Computed values

amorphous Hf85Lu9Sr6 oxide
functional: r²SCAN+rVV10
remark: a learned potential made the glass
mass density ρm: 9.09 g/cc

C₈H₁₆CuN₈Ni in P1̄, no. 2
functional: r²SCAN+rVV10
G-modulus: 7.2 GPa
Young's modulus: 18.5 GPa
Poisson's ratio: 0.29
crystallographic density Dx: 1.83 g/cc
B: 13.9 GPa
universal elastic anisotropy (AU): 2.3

Na2Si2O5 in P21/c
functional: r²SCAN+SOC
VB spin splitting: 0.00 meV
valence-band spin-splitting strength αv: 0.00 eV Å
conduction-electron spin splitting: 0.00 meV
linear spin-splitting coefficient of the conduction band: 0.00 eV Å

Ba6ZrO8 in Fm-3m
functional: r²SCAN
G-modulus: 41.5 GPa
Young's modulus: 106 GPa
Poisson's ratio: 0.28
crystallographic density Dx: 5.54 g/cc
B: 79.9 GPa
universal elastic anisotropy (AU): 0.00

HfZrSi₂As₂ in P4mm, no. 99
functional: r²SCAN
remark: doubtful
DOS near EF (about ±0.2 eV): 0.309 states/eV per atom

MgRu₂Si in Fm3̄m, no. 225
functional: r²SCAN
4d orbital population per Ru atom (occupied states): 7.7
band center ε_4d − EF of occupied Ru states: -2.11 eV
3p orbital population per Si atom (occupied states): 2.9
band center ε_3p − EF of occupied Si states: -4.13 eV

rock-salt MgS in Fm-3m
functional: r²SCAN+rVV10
G-modulus: 59 GPa
Young's modulus: 143 GPa

double perovskite Ba₂NiMoO₆, (100) slab, O termination above 2 Ba, from the bulk band edges
functional: r²SCAN+U
surface ionization potential (IP): 4.17 eV

pyrochlore cadmium pyrotantalate, electrons
functional: HSE06+SOC
maximum power factor per unit relaxation time (PF/τ) at room temperature: 2.4 ×10¹⁰ W/(m K² s)
maximum power factor per unit relaxation time (PF/τ) at 600 K: 6.7 ×10¹⁰ W/(m K² s)
maximum power factor per unit relaxation time (PF/τ) at 900 K: 12 ×10¹⁰ W/(m K² s)

Ca₂AsI (0001)/Bi₂Te₃ (0001) interface
functional: r²SCAN+rVV10
interface separation energy: 0.158 J m⁻²
shortest nearest-neighbor distance across the interface: 3.96 Å
interface dipole barrier: -0.175 eV

rutile GeO2 in P42/mnm, F on O's site next to N on O's site
functional: PBE0
transition level ε(+1/0) measured from the VBM: 2.08 eV

La₂AuGe in P2₁/m, no. 11
functional: r²SCAN
volume dependence of the magnetic moment, ∂ln m/∂ln V: -0.41
B: 64.2 GPa

BeZnSe2 in Pmc21
functional: PBEsol
lowest Γ-point phonon frequency excluding acoustic modes (imaginary reported as negative): 60.12 1/cm

CaGa3CmO7 in P21
functional: r²SCAN
EFG tensor eigenvalue Vzz for Ca: -4.27 ×10²¹ V/m²
asymmetry parameter η of the Ca EFG tensor: 0.24
magnitude of e²qQ/h at the Ca site: 4.21 MHz
maximum calcium nuclear quadrupole resonance (NQR) frequency: 0.897 MHz

Ti2Pt2SnSi in Pm, P on Si's site, site 1b at 0.12 0.5 0.88, in the growth that favours it most
functional: r²SCAN with HSE06 band edges
remark: further charges may be stable
E_f(q = +1, EF = E_VBM): -0.17 eV
E_f(q = 0, EF = E_VBM): 1.25 eV

AcSBr in P4/nmm, no. 129, ε_[001] = +2.4%, uniaxial
functional: PBEsol
average volume per atom: 31.1 Å3/atom